crystal & space group & system & functional & remark & result \\
\hline
Sr6ScGa(BO3)6 & R-3 & - & r²SCAN & - & G 53 GPa; Young's modulus of elasticity 134 GPa \\
Sc3Pt3Al2 & P63/mcm & - & r²SCAN & - & distance between nearest aluminum atoms 2.67 angstrom; nearest-neighbour Sc–Pt distance 2.67 angstrom \\
PtS4SiTl2 & I4/mcm, no. 140 & - & G0W0 with spin-orbit coupling & - & calculated band-gap energy 0.92 eV \\
Ca2Pd6Sb3 & P31m, no. 157 & point defect Bi_Sb, 1/9 substitution & r²SCAN & - & substitutional energy 0.82 eV \\
thortveitite-type scandium disilicate & - & - & r²SCAN & - & incompressibility 172 GPa \\
C15H20N2O3 & Cc & - & r2SCAN+rVV10 & - & mean Bader effective charge QB of C 0.24 e; mean Bader effective charge QB of H 0.14 e; mean Bader effective charge QB of O -1.29 e; mean Bader effective charge QB of N -1.34 e \\
CoFeHfSi2 & I-4m2, no. 119 & - & r²SCAN & metallic, and in good metals electrons carry most of the heat & Pugh ratio (K/G) 1.74; longitudinal speed of sound 6.43 km s⁻¹; speed of sound (transverse waves) 3.67 km s⁻¹; Debye velocity 4.07 km s⁻¹; Debye temperature 513 K; minimum lattice thermal conductivity 1.4 W/(m·K) \\
Br3ClNp & Pmma, no. 51 & - & r2SCAN+rVV10 & - & DOS-weighted average of E − E_VBM over occupied Cl 3p states -2.08 eV \\